Simulation summary

According to DFT-HSE06, orthorhombic KSc2F7 (Cmmm, #65) has a calculated band-gap energy of 8.34 eV.

At the DFT-r2SCAN level, trigonal AlSnF7 (P3121, #152) shows a shear modulus G of 31 GPa and a Young's modulus of 73 GPa.

At the r2SCAN + SOC level, hole-type charge carriers in monoclinic Ag3SbSe2S2 (C2, #5) (remark: The undoped crystal's own electrons and holes change the coefficient by 10 μV/K or more up to 10¹⁸ per cm³ at 600 K and up to 10¹⁹ at 900 K, and the second set's often at heavier doping and lower temperature too. Those values, of which some even have their sign reversed, hang on the gap, and on giving electrons and holes the same relaxation time. r2SCAN usually makes a gap too narrow. HSE06 gives these bands a gap of 1.07 eV) shows a maximum power factor per unit relaxation time (PF/τ) for Seebeck magnitudes ≥ 100 μV/K at 300 K of 7.5 ×10¹⁰ W/(m K² s).

According to DFT-r2SCAN, Pt2NiGa (P4/mmm) has an absolute value of the spin moment μS at the Ni site (SOC included) of 0.68 Bohr magnetons and a total ms (with SOC) of 0.84 μB per formula unit.

According to r2SCAN+U, monoclinic RbMnPO4 (P21, #4) has a number of electrons in occupied 4p states per Rb atom of 6.0, an occupied Rb 4p band centre relative to the VBM of -9.87 eV, a number of electrons in occupied 3d states per Mn atom of 5.2, an occupied Mn 3d band centre relative to the VBM of -2.18 eV, a number of electrons in occupied 3p states per P atom of 1.1 and an occupied P 3p band centre relative to the VBM of -5.97 eV.

At the DFT-HSE06 level, As on the Al site in cubic ordered In0.25Al0.75As (P-43m, #215) shows a charge-state transition level (2+/1+) referenced to the VBM of 0.63 eV, a charge-state transition level (2+/1+) under the CBM of 1.55 eV, a charge-state transition level (1+/0) referenced to the VBM of 1.03 eV, a charge-state transition level (1+/0) under the CBM of 1.14 eV, a charge-state transition level (0/1-) referenced to the VBM of 2.08 eV and a charge-state transition level (0/1-) under the CBM of 0.10 eV.

According to DFT-r2SCAN, trigonal Dy2O2(CN2) (P-3m1, #164) (600 K) has a force from third-order IFCs as % of that from second-order IFCs at classical thermal displacements of 22, a percent of heat-carrying phonon scattering due to four-phonon processes of 20 and a wave-like tunneling share of κL in percent of 10.

At the DFT-r2SCAN level, rhombohedral YCu9Ag2 (R-3m, #166) shows an atomic volume of 13.9 Å^3/atom.

According to revTPSS, rhombohedral Ta2MoCo9 (R3m, #160) has an electronic DOS in a window of about ±0.4 eV centered on the Fermi energy of 0.906 states/eV per atom.

According to r2SCAN with HSE06 band edges, a native O interstitial in triclinic La4Zr3O12 (P1, #1) (under the most favorable growth conditions for the defect) (remark: further charges may be stable) has a formation energy for EF in the middle of the band gap of -0.93 eV.

According to r2SCAN+U+rVV10, orthorhombic CoTa2O7 (Pnma, #62) has an enthalpy of formation of -2.37 eV/atom.

According to HSE12s, hexagonal Zr4RuAlC2 (P-6m2, #187) has an electronic DOS in a window of about ±0.2 eV centered on the Fermi energy of 0.520 states/eV per atom.